According to HSE06+SOC, antiperovskite Sc3AlC in Pm-3m, cubic has an undoped Seebeck coefficient at 300 K of -30 μV K⁻¹, an undoped Seebeck coefficient at 600 K of -34 μV K⁻¹ and an undoped Seebeck coefficient at 900 K of -26 μV K⁻¹.
According to DFT (r2SCAN), Ni2Pd8Cu in C2/m, monoclinic has a Vzz at the Ni nucleus of 2.90 ×10²¹ V/m², an asymmetry parameter of the electric field gradient at Ni of 0.75, an unsigned quadrupole coupling constant (QCC) of Ni of 11.4 MHz, a highest pure quadrupole resonance frequency of nickel of 6.19 MHz, a Vzz at the Cu nucleus of -0.13 ×10²¹ V/m² and an asymmetry parameter of the electric field gradient at Cu of 0.67.
At the DFT (r2SCAN) level, AgAlSiS4 in I-4, tetragonal shows a static dielectric constant κ of 7.
According to DFT (r2SCAN), Ag4PaF10 in I4/m, tetragonal has a formation energy per atom of -2.4 eV/atom.
According to SevenNet-0+D3(BJ) (machine-learned potential), Bi2Sb2SSeTe4 in Cm has a formation energy per atom of -0.2 eV/atom.
According to DFT (PBEsol), CaCoMnGe2 in I-4m2 (+1% biaxial strain in the (001) plane) has a density of states within about 0.2 eV of the Fermi energy of 0.535 states/eV per atom, a spin polarisation in the vicinity of the Fermi level of -23.07 %, a largest local magnetic moment (spin contribution) of 2.401 μB, a strain energy of 1.437 meV per atom and a ⟨σ∥⟩ (tension positive) of 1.364 GPa.
According to HSE06+SOC, La4N2Se2S in C2/m, monoclinic has an intrinsic electrical conductivity divided by the relaxation time at 900 K of 0.00034 ×10¹⁸ per Ω m s.
According to r2SCAN+rVV10, Cu8Ge3 in P21/m has a magnetic moment of 0.0 Bohr magnetons per atom.